An Oᵢ center in calcium ferrite-type SrSc₂O₄ (at the allowed chemical potentials that minimize its formation energy) was studied in r²SCAN with HSE06 band edges (remark: further charges may be stable), where its formation energy in the 0 charge state with the Fermi level at the valence band maximum equals 2.25 eV, its formation energy in the -1 charge state with the Fermi level at the valence band maximum equals 5.07 eV and its formation energy in the -2 charge state with the Fermi level at the valence band maximum equals 7.80 eV.
A V_S center in InPS₄ (space group I-4) (at the allowed chemical potentials that minimize its formation energy) was studied in r²SCAN with HSE06 band edges (remark: further charges may be stable), where its formation energy in the +2 charge state with the Fermi level at the valence band maximum equals -0.26 eV, its formation energy in the +1 charge state with the Fermi level at the valence band maximum equals 0.70 eV, its formation energy in the 0 charge state with the Fermi level at the valence band maximum equals 1.48 eV, its formation energy in the -1 charge state with the Fermi level at the valence band maximum equals 3.86 eV and its formation energy in the -2 charge state with the Fermi level at the valence band maximum equals 6.43 eV.
A N_O center in Y₆WO₁₂ (space group R-3) (Wyckoff position 18f (0.04, 0.18, 0.89), at the chemical potential limit most favorable to the defect) was studied in r²SCAN with HSE06 band edges, where its formation energy in the +3 charge state with the Fermi level at the valence band maximum equals -1.41 eV, its formation energy in the +2 charge state with the Fermi level at the valence band maximum equals -0.79 eV and its formation energy in the -1 charge state with the Fermi level at the valence band maximum equals 3.84 eV.
Within r²SCAN with HSE06 band edges, a N_O center in BaY₂Si₂O₇F₂ (space group P-1) (Wyckoff 2i, x = 0.32, y = 0.07, z = 0.35, growth conditions giving the defect its lowest formation energy) is found to have a formation energy in the 0 charge state with the Fermi level at the valence band maximum of 2.01 eV and a formation energy in the -1 charge state with the Fermi level at the valence band maximum of 4.26 eV.
Within r²SCAN with HSE06 band edges, a V_Y center in BaY₂O₄ (space group Pnma) (4c site (0.07, 0.25, 0.39), most favorable growth conditions for this defect) (remark: further charges may be stable) is found to have a formation energy in the +1 charge state with the Fermi level at the valence band maximum of 3.91 eV, a formation energy in the 0 charge state with the Fermi level at the valence band maximum of 4.96 eV, a formation energy in the -1 charge state with the Fermi level at the valence band maximum of 6.04 eV, a formation energy in the -2 charge state with the Fermi level at the valence band maximum of 6.89 eV and a formation energy in the -3 charge state with the Fermi level at the valence band maximum of 8.71 eV.
A Zr_Dy center in scheelite-type DyNbO₄ (at the allowed chemical potentials that minimize its formation energy) was studied in r²SCAN with HSE06 band edges (remark: further charges may be stable), where its formation energy in the +1 charge state with the Fermi level at the valence band maximum equals -3.82 eV and its formation energy in the 0 charge state with the Fermi level at the valence band maximum equals 0.56 eV.
Within r²SCAN with HSE06 band edges, a V_Dy center in double perovskite Ba₂DySbO₆ (at the allowed chemical potentials that minimize its formation energy) (remark: further charges may be stable) is found to have a formation energy in the +1 charge state with the Fermi level at the valence band maximum of 3.14 eV, a formation energy in the 0 charge state with the Fermi level at the valence band maximum of 4.43 eV, a formation energy in the -1 charge state with the Fermi level at the valence band maximum of 6.31 eV, a formation energy in the -2 charge state with the Fermi level at the valence band maximum of 6.77 eV and a formation energy in the -3 charge state with the Fermi level at the valence band maximum of 8.04 eV.
A Eu_Pr center in NaPrO₂ (space group I4₁/amd) (at the allowed chemical potentials that minimize its formation energy) was studied in r²SCAN with HSE06 band edges, where its formation energy in the +2 charge state with the Fermi level at the valence band maximum equals -0.42 eV, its formation energy in the +1 charge state with the Fermi level at the valence band maximum equals -0.82 eV, its formation energy in the 0 charge state with the Fermi level at the valence band maximum equals 0.05 eV and its formation energy in the -1 charge state with the Fermi level at the valence band maximum equals 3.62 eV.
A Na_Sn center in NASICON-type NaSn₂(PO₄)₃ (space group R-3c) (at the allowed chemical potentials that minimize its formation energy) was studied in r²SCAN with HSE06 band edges, where its formation energy in the -2 charge state with the Fermi level at the valence band maximum equals 9.05 eV and its formation energy in the -3 charge state with the Fermi level at the valence band maximum equals 12.39 eV.
Within r²SCAN+rVV10 with HSE06 band edges, a Hᵢ center in wurtzite InSb (space group P6₃mc) (at the allowed chemical potentials that minimize its formation energy) is found to have a formation energy in the +1 charge state with the Fermi level at the valence band maximum of 1.58 eV, a formation energy in the 0 charge state with the Fermi level at the valence band maximum of 1.95 eV and a formation energy in the -1 charge state with the Fermi level at the valence band maximum of 2.32 eV.
Within r²SCAN with HSE06 band edges, a Ca_Sr center in SrCaNF (space group R3m) (at the allowed chemical potentials that minimize its formation energy) is found to have a formation energy in the 0 charge state with the Fermi level at the valence band maximum of 0.00 eV, a formation energy in the -1 charge state with the Fermi level at the valence band maximum of 2.99 eV and a formation energy in the -2 charge state with the Fermi level at the valence band maximum of 6.14 eV.
Within r²SCAN with HSE06 band edges, a Cl_O center in Bi₄V₂O₁₁ (space group P-1) (Wyckoff 2i, x = 0.02, y = 0.76, z = 0.49, growth conditions giving the defect its lowest formation energy) (remark: further charges may be stable) is found to have a formation energy in the 0 charge state with the Fermi level at the valence band maximum of 2.29 eV.
Within r²SCAN with HSE06 band edges, N on O's site in alpha-PbO2-type SnO2 (space group Pbcn) (in the growth that favours it most) is found to have a formation energy in the +3 charge state with the Fermi level at the valence band maximum of -0.85 eV, a formation energy in the 0 charge state with the Fermi level at the valence band maximum of 2.69 eV and a formation energy in the -1 charge state with the Fermi level at the valence band maximum of 5.63 eV.
Within r²SCAN with HSE06 band edges, Ta vacancy in Sr2CoTaO6 (space group Fm-3m) (in the growth that favours it most) is found to have a formation energy in the -5 charge state with the Fermi level at the valence band maximum of 15.22 eV.
A V_Cu center in CuNb₃O₈ (space group P2₁/c) (at the allowed chemical potentials that minimize its formation energy) was studied in r²SCAN with HSE06 band edges (remark: further charges may be stable), where its formation energy in the -1 charge state with the Fermi level at the valence band maximum equals 0.81 eV.
Within r²SCAN+rVV10 with HSE06 band edges, a V_Sr center in Sr₂MgSb₂ (space group Cmc2₁) (4a site (0, 0.03, 0), most favorable growth conditions for the defect) is found to have a formation energy in the +2 charge state with the Fermi level at the valence band maximum of 2.85 eV, a formation energy in the 0 charge state with the Fermi level at the valence band maximum of 2.72 eV, a formation energy in the -1 charge state with the Fermi level at the valence band maximum of 2.77 eV and a formation energy in the -2 charge state with the Fermi level at the valence band maximum of 2.95 eV.